First-principles data

ensemble Monte Carlo (on r²SCAN's valleys corrected by HSE06) predicts that Al₂MgSe₄ in I-42m (bands: hse06, direction: fastest, kelvin: 300, field: 100, length: 50) has a maximum drift velocity of electrons of 1.52 10⁷ cm/s, a field at which electrons reach 90% of their maximum velocity of 53 kV/cm, a fall of the electrons' velocity between the field of its maximum and twice that field of 16 %, a drift velocity of electrons at 100 kV/cm of 1.48 10⁷ cm/s, a mean energy of electrons at 100 kV/cm of 0.222 eV and a mean velocity of electrons over their first 50 nm at 100 kV/cm of 1.71 10⁷ cm/s.